We ran r2SCAN+rVV10 on Na2TlTaSe4 [I-42m] and found that its unit-cell volume is 433.4 Å³ and its number of formula units Z is 2.